According to r²SCAN, CaTa2O6 (P42/mnm) has a VB1–VB2 splitting of 0.17 eV.
At the r2SCAN+rVV10 level, C2H11N9O8 (Cc) shows a VB1–VB2 splitting of 0.00 eV.
According to r²SCAN, β-PtO2 (Pnnm) has a VB1–VB2 splitting of 0.00 eV.
According to r²SCAN, SnMgAg2S4 (P-42m) has a VB1–VB2 splitting of 0.00 eV.
At the r²SCAN level, ordered Ba0.5Sr0.5ClF (P4mm) shows a VB1–VB2 splitting of 0.00 eV.
According to r²SCAN, Cs3SrPb2F9 (P-3m1) has a VB1–VB2 splitting of 1.93 eV.
At the r2SCAN+rVV10 level, In5As3Se3 (Pmm2) shows a VB1–VB2 splitting of 0.25 eV.
According to r²SCAN, Ge7Si9 (P1) has a VB1–VB2 splitting of 0.00 eV.
According to r²SCAN, Ca2HgO2Br2 (C2/m) has a VB1–VB2 splitting of 0.17 eV.
At the r2SCAN+rVV10 level, C6H8N4O4 (Cc) shows a VB1–VB2 splitting of 0.00 eV.
At the r²SCAN level, KPr(CO3)2 (C2/c) shows a VB1–VB2 splitting of 0.20 eV.
According to r²SCAN, AuCuCs2F8 (Immm) has a VB1–VB2 splitting of 0.00 eV.
At the r²SCAN level, NbAsO4 (Pna21) shows a VB1–VB2 splitting of 0.00 eV.
According to r²SCAN, K7BaY2B15O30 (R32) has a VB1–VB2 splitting of 0.00 eV.
At the r2SCAN+rVV10 level, NbAgTl2S4 (Fddd) shows a VB1–VB2 splitting of 0.00 eV.
At the r2SCAN+rVV10 level, CaNaRb2Br5 (Cmc2_1) shows a VB1–VB2 splitting of 0.00 eV.
According to r2SCAN+rVV10, CaLi2GeCl6 (C2/c) has a VB1–VB2 splitting of 0.02 eV.
According to r2SCAN+rVV10, AgCs5Sb2 (R-3m) has a VB1–VB2 splitting of 0.23 eV.
According to r2SCAN+rVV10, C5H6CdCl3N3O2 (C2/c) has a VB1–VB2 splitting of 0.01 eV.
At the r²SCAN level, BiCd2PaO6 (R3) shows a VB1–VB2 splitting of 0.85 eV.
At the r²SCAN level, Dy3SmS6 (P2_1/m) shows a VB1–VB2 splitting of 0.35 eV.
At the r2SCAN+rVV10 level, CaTl2Cl3F (Immm) shows a VB1–VB2 splitting of 0.13 eV.
At the r²SCAN level, Na3AsS4 (I-43m) shows a VB1–VB2 splitting of 0.00 eV.
According to r2SCAN+rVV10, CdAl2Te3Se (P1) has a VB1–VB2 splitting of 0.01 eV.